Calculated properties

DFT-r2SCAN run on Sc6Ru2Bi (space group Immm) finished: Sc 3d PDOS at E_F (states/eV/Sc atom) = 1.00, Ru 4d PDOS at E_F (states/eV/Ru atom) = 0.34, Bi 6s PDOS at E_F (states/eV/Bi atom) = 0.010, Bi 6p PDOS at E_F (states/eV/Bi atom) = 0.096
r2SCAN+rVV10 run on tetragonal NbAs(001) deposited on orthorhombic CoAsS(010) finished: shortest nearest-neighbor distance across the interface = 2.42 Å
DFT-r2SCAN run on InPd3La2Ge4 (space group P-4m2, #115) finished: elastic shear modulus = 38.2 GPa, elastic modulus (E) = 102 GPa, Poisson's ratio ν = 0.34, ρ = 8.18 g/cm3, bulk modulus B = 103 GPa, A_U = 0.22
DFT-r2SCAN run on Ho4Na5Si4O16F (space group I-4, #82) finished: linear strain along a (%) per 1% increase in volume = 0.36, percent expansion of the c axis for 1% volume expansion = 0.29
DFT-HSE06 run on Pd2La3 (space group I4/mmm, #139) (remark: doubtful: it relaxed to a cell whose proportions differ from the given one's by over 8%) finished: density of states N(E) averaged over approximately E_F ± 0.2 eV = 1.018 states/eV per atom
r2SCAN+U run on TiMn2CoO6 (space group R3, #146) finished: single-crystal elastic constant C11 = 326 GPa, single-crystal elastic constant C12 = 152 GPa, single-crystal elastic constant C13 = 121 GPa, single-crystal elastic constant C33 = 262 GPa, single-crystal elastic constant C44 = 60.0 GPa, single-crystal elastic constant C14 = 10.0 GPa
DFT-r2SCAN run on ZrBiGe2O8 (space group I-4m2, #119) finished: colour parameter L* = 45, a* = -2, b* value = 5, CIELAB chroma C* = 5
DFT-r2SCAN run on NiYC2 (space group Amm2, #38), (111) surface plane, C-terminated, with C and Y beneath finished: electron work function = 3.34 eV
r2SCAN+rVV10 run on PbTl2Po2 (space group R-3m, #166) finished: distance to the convex hull = 35 meV per atom, E_coh = 2.81 eV per atom, ρ = 9.58 g/cm3, spin-orbit-corrected formation energy per atom = -0.173 eV per atom
DFT-r2SCAN run on PtCoFe6 (space group R-3m, #166) finished: reflectance dip wavelength = 410 nm, reflectance at the local minimum of the reflection spectrum = 48 %
HSE06 with spin–orbit coupling run on delafossite TaCuN2 (space group R-3m, #166), holes finished: Seebeck coefficient S at T = 900 K and doping concentration 1e+18 cm⁻³ = 689 μV K⁻¹, Seebeck coefficient S at T = 900 K and doping concentration 1e+19 cm⁻³ = 495 μV K⁻¹, Seebeck coefficient S at T = 900 K and doping concentration 1e+20 cm⁻³ = 326 μV K⁻¹, Seebeck coefficient S at T = 900 K and doping concentration 1e+21 cm⁻³ = 200 μV K⁻¹
r2SCAN+rVV10 with HSE06 band edges run on orthorhombic Mg2SiO4(010)/cubic YN(100) heterostructure finished: valence band discontinuity ΔE_v (positive if higher in Mg2SiO4) = -3.43 eV, conduction band discontinuity ΔE_c (positive if higher in Mg2SiO4) = 2.29 eV